First-principles data

CoFeS2 (Aem2, orthorhombic) was studied in HSE06, where its calculated Eg equals 1.9 eV.